Crystal; Space group; Theory; Result
K2NpBr4Cl2; C2/m; r2SCAN+rVV10; splitting between the top valence band and the next same-spin band 0.00 eV
CaLa2Cr2Ti2O12; C2; r2SCAN+U; splitting between the top valence band and the next same-spin band 0.00 eV
CuZnP2O7; P-1; r2SCAN; splitting between the top valence band and the next same-spin band 0.08 eV
GeV2O4F2; Pnma; r2SCAN+U; splitting between the top valence band and the next same-spin band 0.00 eV
Na3FeO4; P2/c; r2SCAN+U; splitting between the top valence band and the next same-spin band 0.00 eV
CsCrH4; C2/m; r2SCAN; splitting between the top valence band and the next same-spin band 1.19 eV
Rb2AmCl6; I4/m; r2SCAN+rVV10; splitting between the top valence band and the next same-spin band 0.03 eV
RbMnTiSe3; P21/m; r2SCAN+rVV10; splitting between the top valence band and the next same-spin band 0.12 eV
Tl5US5; C2/m; r2SCAN+rVV10; splitting between the top valence band and the next same-spin band 0.02 eV
PuBe4H12; Im-3; r2SCAN; splitting between the top valence band and the next same-spin band 0.00 eV
Tl2SrPu3O12; C2/m; r2SCAN; splitting between the top valence band and the next same-spin band 0.23 eV
Cs3BaNi2F9; P-3m1; r2SCAN+U; splitting between the top valence band and the next same-spin band 0.00 eV
RbFeF4; P4/mmm; r2SCAN+U; splitting between the top valence band and the next same-spin band 0.85 eV
LiAgCuF6; C2/c; r2SCAN; splitting between the top valence band and the next same-spin band 0.00 eV
CrVO3; P1; r2SCAN+U; splitting between the top valence band and the next same-spin band 0.07 eV
Sr2CePaO6; P21/c; r2SCAN; splitting between the top valence band and the next same-spin band 0.00 eV
Rb5RuO4F2; Amm2; r2SCAN; splitting between the top valence band and the next same-spin band 0.29 eV
ZnMnS2; P3m1; r2SCAN; splitting between the top valence band and the next same-spin band 0.11 eV
Li3Tl2NiO6; C2/m; r2SCAN+U; splitting between the top valence band and the next same-spin band 0.50 eV
K5CoO2Te; P4/mmm; r2SCAN+rVV10; splitting between the top valence band and the next same-spin band 0.02 eV
KNpVO6; C2; r2SCAN; "splitting between the top valence band and the next same-spin band 1.16 eV; depth of the opposite-spin valence-band top below the VBM 0.88 eV"
La2Cu2O5; C2/m; r2SCAN; splitting between the top valence band and the next same-spin band 0.01 eV
La2CuZrO6; P21/m; r2SCAN; splitting between the top valence band and the next same-spin band 0.12 eV
Na3Sc2NpS6; C2/m; r2SCAN; splitting between the top valence band and the next same-spin band 0.00 eV